## Pt₂KAs₂ in P4/nmm
r2SCAN results
density ρ: 9.51 g/cm³
cohesive energy Ec: 4.05 eV/atom
electronic DOS g(EF): 0.39 per eV per atom